Compound	Symmetry	System	Theory	Remark	Result
Au2InSn	P-6m2	on the lattice of Au2AgSn	LDA	-	density of states within about 0.2 eV of the Fermi energy 0.282 states/eV per atom; mean magnitude of the group velocity on the Fermi surface 11.18 10⁵ m/s
hexagonal PtSn	-	at p = 2 GPa	LDA	-	minimum optical phonon frequency ω_min at the Γ point (imaginary modes negative) 82.45 cm⁻¹
ZrHfN2	P-6m2	-	MACE-MPA-0 (machine-learned potential)	without LO-TO splitting	ω_max(Γ) 605 cm⁻¹
ThIrSb	Pnma	-	r²SCAN	-	net magnetization 0.0 μB per atom
Fe₃Rh₂Ge	#164	-	r2SCAN+rVV10	-	formation energy from the elements -0.3 eV atom⁻¹
Ra₂ReTcO₆	#225	-	r²SCAN	-	formation energy from the elements -2.2 eV atom⁻¹
AlTaO₄	#109	-	G0W0@r2SCAN (with r2SCAN's spin-orbit coupling added)	-	calculated minimum direct band gap (G0W0+SOC) 4.88 eV; calculated G0W0+SOC direct–fundamental gap difference 0.00 eV
Ni₁₁Ge₂Se₄	#99	+1.2% (001) biaxial strain	LDA	-	calculated bandgap energy 0.0 eV
HgBrCl	#36	-	HSE06	-	calculated bandgap energy 3.5 eV
O3-NaCrO₂	#166	-	r2SCAN+rVV10	-	ρ 4.44 g cm⁻³; formation energy ΔEcp relative to the most competing phases -151 meV atom⁻¹; cohesive energy 4.98 eV atom⁻¹
CaHg	R-3m	-	PET-OMAD-S (machine-learned potential)	-	longitudinal sound speed in the polycrystalline material 2.968 km/s; S-wave velocity of the polycrystalline material 1.687 km/s; Debye temperature from elastic constants 189.2 K
SnGeO3	R-3	-	r²SCAN	-	electron band mass 0.98 m_e